DFT results

[rev-vdW-DF2] TlSc₂AsSe₂ (P-3m1, trigonal): unit-cell volume = 143.0 Å³, number of formula units Z = 1
[r2SCAN] Y₃Bi₅O₁₂ (I-43m, cubic): unit-cell volume = 1327 Å³, number of atoms in the cell = 80, volume per atom = 16.59 Å³
[PBE] corundum-type Co₄Nb₂O₉: unit-cell volume = 324.3 Å³, number of formula units Z = 2
[r2SCAN] Pt₅Cu₆Zn (Immm, orthorhombic): unit-cell volume (24 atoms) = 319.7 Å³, volume per atom = 13.32 Å³
[PBEsol] Cs₃KAg₂P₂ (Pm, monoclinic): unit-cell volume = 255.7 Å³, number of formula units Z = 1, volume per atom = 31.97 Å³
[r2SCAN] CaPdIn (P-62m): unit-cell volume (9 atoms) = 202.7 Å³
[TM] Ge₃Si₂C₃ (Fmm2, orthorhombic) (remark: doubtful: the cell isn't fully relaxed): unit-cell volume = 422.4 Å³, number of formula units Z = 4, volume per atom = 13.20 Å³
[r2SCAN] Li₂Sn₃ (P4/mbm, tetragonal): unit-cell volume (Z = 2) = 224.8 Å³
[PET-OMat-S (machine-learned potential)] HfTi₃Si₂Ge₂ (Pmmm, orthorhombic): unit-cell volume (8 atoms) = 130.1 Å³
[PET-OMat-S (machine-learned potential)] Lu₂Co₃NiSi₄ (C222, orthorhombic): unit-cell volume = 285.7 Å³, number of atoms in the cell = 20
[r2SCAN+rVV10] PbSF (Cmce, orthorhombic): unit-cell volume = 486.0 Å³, number of atoms in the cell = 24
[PET-OMAD-S (machine-learned potential)] WC-type hafnium nitride: unit-cell volume (Z = 1) = 23.37 Å³
[PET-OMat-S (machine-learned potential)] lanthanum nickel carbide (LaNiC₂) (Amm2, orthorhombic): unit-cell volume = 111.6 Å³, number of atoms in the cell = 8
[r2SCAN+D3(BJ)-ATM] Be2PI (R3m): unit-cell volume (hexagonal axes, 12 atoms) = 248.6 Å³
[LDA] NaAlSe₂ (I4/mcm, tetragonal): unit-cell volume (16 atoms) = 342.9 Å³
[PBEsol] PdPt₃Se₄ (C2/m, monoclinic): unit-cell volume (Z = 2) = 296.3 Å³, volume per atom = 18.52 Å³
[r2SCAN] LiCuS (Fddd, orthorhombic): unit-cell volume = 800.6 Å³, number of formula units Z = 16
[r2SCAN] Ba₂Bi₃ (Immm, orthorhombic): unit-cell volume (Z = 2) = 393.5 Å³, volume per atom = 39.35 Å³
[rVV10] TiVS₄ (P-3m1, trigonal): unit-cell volume = 112.0 Å³, number of formula units Z = 1
[r2SCAN] CdSb₂O₆ (P-31m, trigonal): unit-cell volume (9 atoms) = 115.7 Å³, volume per atom = 12.86 Å³
[SevenNet-0+D3(BJ) (machine-learned potential)] Si₂As₂O (Cmc2₁, orthorhombic) (remark: doubtful: it relaxed to a cell whose proportions differ from the given one's by over 8%): unit-cell volume (20 atoms) = 404.0 Å³
[r2SCAN] TiNbHg₈ (Pm-3m, cubic): unit-cell volume (Z = 1) = 282.2 Å³
[MACE-MPA-0 (machine-learned potential)] W₂Ir₆SiGe₃ (I4mm, tetragonal): unit-cell volume (24 atoms) = 348.7 Å³, volume per atom = 14.53 Å³
[PET-MAD-S 1.6 (machine-learned potential)] HgInAt₄ (I-4, tetragonal) (remark: doubtful: it relaxed to a cell whose proportions differ from the given one's by over 8%): unit-cell volume (12 atoms) = 541.0 Å³